1. ScPd$_{2}$Cu (P4/mmm, #123): PET-OMat-S (machine-learned potential) lowest Γ-point phonon frequency excluding acoustic modes (imaginary reported as negative) 135.3 cm⁻¹
2. PmPuO$_{4}$ (R$\bar{3}$m, #166): HSE06 (remark: 4f levels left out) computed minimum direct energy gap 2.80 eV